Simulation summary

* SnO2 (space group P3221): PBEsol volume of the unit cell 148.0 Å³, number of formula units Z 3, volume per atom 16.45 Å³
* Ca9Ag2Al7 (space group Pmmm, No. 47): r2SCAN unit cell volume 551.5 Å³, number of atoms in the cell 18
* TiNbSi4 (space group Amm2, No. 38): PBEsol unit cell volume 171.2 Å³, number of formula units Z 2
* Ga4SbAs3 (space group P-43m): PBE conventional cell volume 202.2 Å³, number of formula units Z 1